Computed values

RbNaTl2I4 in P2/m was studied in r2SCAN+rVV10, where its zz component of the Rb electric-field-gradient tensor in its principal axis system equals -1.04 ×10²¹ V/m², its (Vxx − Vyy)/Vzz at the Rb site equals 0.05, its Rb quadrupolar coupling constant CQ (absolute value) equals 3.34 MHz, its max. NQR freq. (Rb) equals 1.67 MHz, its zz component of the Na electric-field-gradient tensor in its principal axis system equals 0.086 ×10²¹ V/m² and its (Vxx − Vyy)/Vzz at the Na site equals 0.52.
Au2SbZn in R-3m was studied in DFT-r2SCAN, where its zz component of the Zn electric-field-gradient tensor in its principal axis system equals 6.27 ×10²¹ V/m², its (Vxx − Vyy)/Vzz at the Zn site equals 0.00, its Zn quadrupolar coupling constant CQ (absolute value) equals 18.5 MHz, its max. NQR freq. (Zn) equals 5.55 MHz, its zz component of the Sb electric-field-gradient tensor in its principal axis system equals 8.95 ×10²¹ V/m² and its (Vxx − Vyy)/Vzz at the Sb site equals 0.00.
Br2Cl4Cs2Mn in I4/mmm was studied in r2SCAN+U+rVV10, where its zz component of the Cs electric-field-gradient tensor in its principal axis system equals 1.45 ×10²¹ V/m², its (Vxx − Vyy)/Vzz at the Cs site equals 0.00, its Cs quadrupolar coupling constant CQ (absolute value) equals 0.120 MHz, its max. NQR freq. (Cs) equals 0.026 MHz, its zz component of the Mn electric-field-gradient tensor in its principal axis system equals 0.86 ×10²¹ V/m² and its (Vxx − Vyy)/Vzz at the Mn site equals 0.00.
Eu4I3P2 in P-3m1 was studied in r2SCAN+rVV10, where its zz component of the P electric-field-gradient tensor in its principal axis system equals 0.30 ×10²¹ V/m² and its (Vxx − Vyy)/Vzz at the P site equals 0.00.
Br8K6Mg in Fm-3m was studied in r2SCAN+rVV10, where its zz component of the K electric-field-gradient tensor in its principal axis system equals 1.17 ×10²¹ V/m², its (Vxx − Vyy)/Vzz at the K site equals 0.61, its K quadrupolar coupling constant CQ (absolute value) equals 1.71 MHz, its max. NQR freq. (K) equals 0.906 MHz and its zz component of the Mg electric-field-gradient tensor in its principal axis system equals 0.00 ×10²¹ V/m².
Fe8HfY3 in R3m was studied in DFT-r2SCAN, where its zz component of the Hf electric-field-gradient tensor in its principal axis system equals -1.30 ×10²¹ V/m², its (Vxx − Vyy)/Vzz at the Hf site equals 0.00, its Hf quadrupolar coupling constant CQ (absolute value) equals 106 MHz and its max. NQR freq. (Hf) equals 22.8 MHz.
B8CrV11 in P2/m was studied in DFT-r2SCAN, where its zz component of the Cr electric-field-gradient tensor in its principal axis system equals 1.50 ×10²¹ V/m², its (Vxx − Vyy)/Vzz at the Cr site equals 0.43, its Cr quadrupolar coupling constant CQ (absolute value) equals 5.46 MHz and its max. NQR freq. (Cr) equals 2.81 MHz.
Within DFT-r2SCAN, Ga9Hf2Sc in P4/mmm is found to have a zz component of the Sc electric-field-gradient tensor in its principal axis system of 0.62 ×10²¹ V/m², a (Vxx − Vyy)/Vzz at the Sc site of 0.00, a Sc quadrupolar coupling constant CQ (absolute value) of 3.29 MHz, a max. NQR freq. (Sc) of 0.704 MHz, a zz component of the Hf electric-field-gradient tensor in its principal axis system of -1.59 ×10²¹ V/m² and a (Vxx − Vyy)/Vzz at the Hf site of 0.00.
Within DFT-r2SCAN, NbCrAlC in P63mc is found to have a zz component of the C electric-field-gradient tensor in its principal axis system of 0.42 ×10²¹ V/m² and a (Vxx − Vyy)/Vzz at the C site of 0.21.
Rb2Ti2O5 in C2/m was studied in DFT-r2SCAN, where its zz component of the Rb electric-field-gradient tensor in its principal axis system equals -5.41 ×10²¹ V/m², its (Vxx − Vyy)/Vzz at the Rb site equals 0.12, its Rb quadrupolar coupling constant CQ (absolute value) equals 17.5 MHz, its max. NQR freq. (Rb) equals 8.75 MHz, its zz component of the Ti electric-field-gradient tensor in its principal axis system equals -1.72 ×10²¹ V/m² and its (Vxx − Vyy)/Vzz at the Ti site equals 0.33.
Within DFT-r2SCAN, Ag2Mn2S6Ta in C2/m is found to have a zz component of the Ag electric-field-gradient tensor in its principal axis system of -2.34 ×10²¹ V/m², a (Vxx − Vyy)/Vzz at the Ag site of 0.24, a zz component of the Mn electric-field-gradient tensor in its principal axis system of 0.34 ×10²¹ V/m², a (Vxx − Vyy)/Vzz at the Mn site of 0.79, a Mn quadrupolar coupling constant CQ (absolute value) of 2.68 MHz and a max. NQR freq. (Mn) of 0.734 MHz.
Within r2SCAN+U, K4Np3O12Y in C2/m is found to have a zz component of the Y electric-field-gradient tensor in its principal axis system of 1.20 ×10²¹ V/m² and a (Vxx − Vyy)/Vzz at the Y site of 0.35.